PBEsol predicts that As1 Ba1 Pt2 [I-42d] (ε_[110] = -2%, uniaxial) has a calculated electronic band gap of 0.00 eV.